compound & space group & system & method & remark & result \\
\hline
Sr$_7$Ca$_2$ & P$\bar{6}$2m, No. 189 & - & r2SCAN & - & hull distance 24 meV/atom; cohesive energy per atom 1.84 eV/atom; D(E$_F$) 1.02 per eV per atom; unenhanced Sommerfeld coefficient γ 21.60 mJ/(mol K²); density 2.37 g/cm³ \\
HfMoS$_3$Te & P3m1, No. 156 & at 4 GPa & PBEsol+DMFT & - & coefficient of the T-linear term in the electronic heat capacity 8.118 mJ/(mol K²) \\
Nb$_3$Pt$_4$Ga$_2$ & C2/m, No. 12 & - & r2SCAN & - & hull distance 0.0 meV/atom; cohesive energy per atom 6.05 eV/atom; D(E$_F$) 0.31 per eV per atom; unenhanced Sommerfeld coefficient γ 6.66 mJ/(mol K²); density 14.13 g/cm³; formation energy E$_f$ calculated with spin–orbit coupling (SOC) -0.738 eV/atom \\
La2Ag5Zn5 & Pmmm & - & r2SCAN & - & hull distance 23 meV/atom; cohesive energy per atom 2.72 eV/atom; D(E$_F$) 0.51 per eV per atom; unenhanced Sommerfeld coefficient γ 14.4 mJ/(mol K²); density 8.10 g/cm³ \\
Ti$_2$Ru$_3$Sb$_2$ & R3m, No. 160 & - & r2SCAN & - & S$_{vib}$(50 K) 11.9 J/(mol K); S$_{vib}$(100 K) 55.3 J/(mol K); S$_{vib}$(200 K) 142.1 J/(mol K); S$_{vib}$(298 K) 203.7 J/(mol K); S$_{vib}$(600 K) 321.3 J/(mol K); S$_{vib}$(1000 K) 409.5 J/(mol K) \\
KPr(SeO$_4$)$_2$ & P2$_1$/c, No. 14 & - & r2SCAN & - & C$_v$(50 K) 55 J/(mol K); C$_v$(100 K) 119 J/(mol K); C$_v$(200 K) 186 J/(mol K); C$_v$(298 K) 223 J/(mol K); C$_v$(600 K) 272 J/(mol K); C$_v$(1000 K) 288 J/(mol K) \\
Cu$_2$Ga$_2$TeSe$_3$ & C2, No. 5 & - & r2SCAN & - & S$_{vib}$(50 K) 40.8 J/(mol K); S$_{vib}$(100 K) 112.0 J/(mol K); S$_{vib}$(200 K) 223.2 J/(mol K); S$_{vib}$(298 K) 297.6 J/(mol K); S$_{vib}$(600 K) 433.6 J/(mol K); S$_{vib}$(1000 K) 534.4 J/(mol K) \\
Ni5Ga3 with Cu on 5 of 15 Ni sites and Al on 4 of 9 Ga sites & - & - & r2SCAN & - & volume change on formation from the elements -12.5 %; ΔH$_f$ -0.374 eV/atom; formation energy relative to competing phases 0.029 eV/atom \\
Ti$_2$ZrAl$_5$ & I4/mmm, No. 139 & - & PET-OMAD-S (machine-learned potential) & - & lowest optical-branch frequency at the BZ center (negative for an imaginary mode) 159.4 1/cm; directionally averaged linear coefficient of thermal expansion (CTE) at 300 K 10.92 ×10⁻⁶ K⁻¹; Grüneisen parameter at 300 K 1.501; heat capacity C$_p$ at 300 K 180.88 J/(mol K); S(298.15 K) 194.00 J/(mol K) \\
CaLa$_5$Te$_6$ & C2/m, No. 12 & - & r²SCAN+rVV10 & - & hull distance 17 meV/atom; cohesive energy per atom 5.04 eV/atom; D(E$_F$) 0.54 per eV per atom; unenhanced Sommerfeld coefficient γ 15.4 mJ/(mol K²); density 6.21 g/cm³; formation energy E$_f$ calculated with spin–orbit coupling (SOC) -1.832 eV/atom \\
Co$_5$Ni$_3$Cu$_2$ & Amm2, No. 38 & - & PBEsol+DMFT & - & coefficient of the T-linear term in the electronic heat capacity 189.6 mJ/(mol K²) \\
Y$_2$ScRhGa$_3$Sn$_2$ & Amm2, No. 38 & - & r2SCAN & - & hull distance 54 meV/atom; cohesive energy per atom 4.39 eV/atom; D(E$_F$) 0.37 per eV per atom; unenhanced Sommerfeld coefficient γ 7.92 mJ/(mol K²); density 6.79 g/cm³; formation energy E$_f$ calculated with spin–orbit coupling (SOC) -0.755 eV/atom \\
Gd$_2$Cu$_2$S$_5$ & P4$_2$/m, No. 84 & - & PBEsol+DMFT & - & coefficient of the T-linear term in the electronic heat capacity 7.605 mJ/(mol K²) \\
PdTeSe & P3m1, No. 156 & - & PBEsol+DMFT & - & coefficient of the T-linear term in the electronic heat capacity 3.051 mJ/(mol K²) \\
SrAg6Al4 & P-6m2 & - & r2SCAN & - & hull distance 60 meV/atom; cohesive energy per atom 3.17 eV/atom; D(E$_F$) 0.37 per eV per atom; unenhanced Sommerfeld coefficient γ 9.6 mJ/(mol K²); density 6.68 g/cm³ \\
Co$_5$CdIn$_{10}$ & P2/m, No. 10 & - & PBEsol, harmonic & - & top-to-bottom frequency ratio of the lowest-lying gap in the PBEsol phonon spectrum (1 when there is no gap) 1; zero-point vibrational energy calculated with PBEsol 24.6 meV/atom; vibrational contribution to the entropy at T = 298 K from DFT-PBEsol 640 J/(mol K) \\
orthorhombic PdSi & - & - & r2SCAN & - & S$_{vib}$(50 K) 4.4 J/(mol K); S$_{vib}$(100 K) 16.8 J/(mol K); S$_{vib}$(200 K) 40.4 J/(mol K); S$_{vib}$(298 K) 57.6 J/(mol K); S$_{vib}$(600 K) 90.8 J/(mol K); S$_{vib}$(1000 K) 115.8 J/(mol K) \\
Ca2Rh4ZnSn3 & P-4m2 & - & r2SCAN & - & hull distance 35 meV/atom; cohesive energy per atom 4.35 eV/atom; D(E$_F$) 0.43 per eV per atom; unenhanced Sommerfeld coefficient γ 10.2 mJ/(mol K²); density 7.40 g/cm³; formation energy E$_f$ calculated with spin–orbit coupling (SOC) -0.627 eV/atom \\
Nb$_5$Mo(0 1 0) slab & Cmmm, No. 65 & 20.5 Å film & PBEsol+DMFT & - & coefficient of the T-linear term in the electronic heat capacity 17.550 mJ/(mol K²) \\
Tb$_6$Ni$_2$Sn & Immm, No. 71 & - & r2SCAN & 4f levels left out & hull distance 39 meV/atom; D(E$_F$) 0.85 per eV per atom; unenhanced Sommerfeld coefficient γ 18.00 mJ/(mol K²); density 8.58 g/cm³; formation energy E$_f$ calculated with spin–orbit coupling (SOC) -0.424 eV/atom \\
Sr$_2$Zn$_2$Al & Immm, No. 71 & - & r2SCAN & - & hull distance 0.0 meV/atom; cohesive energy per atom 2.28 eV/atom; D(E$_F$) 0.59 per eV per atom; unenhanced Sommerfeld coefficient γ 6.95 mJ/(mol K²); density 4.18 g/cm³ \\
Mn$_5$NiSi$_6$ & P2$_1$, No. 4 & double counting: fixed, bands: r2scan, kelvin: 600 & r²SCAN+DMFT at 600 K with a fixed double counting & - & relative DMFT spectral weight of the magnetic ions at the poorer gap edge (taken as 0 for no gap or a gap set by a wide band) 0.00 %; electronic heat capacity coefficient by DMFT 48 mJ/(mol K²) \\
YFeNi$_2$ & P6$_3$/mmc, No. 194 & - & r2SCAN & - & hull distance 38 meV/atom; cohesive energy per atom 4.76 eV/atom; D(E$_F$) 0.57 per eV per atom; unenhanced Sommerfeld coefficient γ 5.40 mJ/(mol K²); density 6.71 g/cm³ \\
Co$_2$NbSi & P6$_3$/mmc, No. 194 & - & PET-MAD, harmonic, at constant volume, on a structure that the potential relaxed and DFT didn't & - & harmonic vibrational heat capacity at T = 298 K using a machine-learning force field (MLFF) 88.8 J/(mol K) \\